First-principles data

monoclinic PCl4 in P21, monoclinic was studied in r2SCAN+rVV10, where its volume of the conventional unit cell equals 535.8 Å³ and its number of atoms in the cell equals 20.
monoclinic Cs3Br3F in C2/m, monoclinic was studied in r2SCAN+rVV10, where its unit cell volume equals 1106 Å³ and its number of formula units Z equals 4.